Computed values

r2SCAN shifted to the HSE06 gap predicts that TcOF2 in Pnna has a refractive index at long wavelengths of 2.13, an electronic permittivity of 4.54, a refractive index at 589 nm of 2.32, a birefringence at long wavelengths of 0.584, a birefringence at 589 nm of 0.821 and an onset of direct absorption at 1 per μm of 2.72 eV.